First-principles data

Q: What does AMSET (r2SCAN's bands fitted to HSE06's, with spin-orbit coupling) give for Li2Ca2Se3 in R-3m (temperature: 300, bands: hse06, carriers: holes, doping: 19)?
A: The AMSET-calculated hole mobility μ$_h$ at 300 K is 21 cm²/Vs, the hole mobility μ$_h$ at 300 K along the second-highest-mobility axis (AMSET) is 24 cm²/Vs, the fraction of hole scattering due to polar phonons in the pure crystal at 300 K is 96 %, the polar optical phonon scattering rate of holes in the pure crystal at 300 K is 110.1 per ps, the μ$_h$ (p = 10¹⁹ cm⁻³, 300 K, AMSET) is 32 cm²/Vs and the σ (p = 10¹⁹ cm⁻³, 300 K, AMSET) is 52 S/cm.